Calculated properties

| Compound | Functional | Computed lower sheet's gap [eV] | Computed upper sheet's gap [eV] |
|---|---|---|---|
| ZrNCl/antimonene van der Waals heterostructure | HSE06 with r²SCAN's spin-orbit shift | 1.47 | 2.88 |
| MoSi2N4 on PbFI | HSE06 with r²SCAN's spin-orbit shift | 2.77 | 2.40 |
| CaFI/In2Se3-tet van der Waals heterostructure | HSE06 with r²SCAN's spin-orbit shift | 1.50 | 5.25 |
| SnS/MoTeSe van der Waals heterostructure | HSE06 with r²SCAN's spin-orbit shift | 1.592 | 2.126 |
| WSe₂/BiOBr van der Waals heterostructure | HSE06 with r²SCAN's spin-orbit shift | 3.08 | 1.72 |
| MoₓW₁₋ₓSe₂ (x = 0.25)/Sb₂Te₃ van der Waals heterostructure | HSE06 with r²SCAN's spin-orbit shift | 0.718 | 1.74 |
| arsenene/GaSe van der Waals heterostructure | HSE06 with r²SCAN's spin-orbit shift | 2.983 | 2.117 |
| MoS₂/MoₓW₁₋ₓSe₂ (x = 0.75) van der Waals heterostructure | HSE06 with r²SCAN's spin-orbit shift | 1.78 | 2.07 |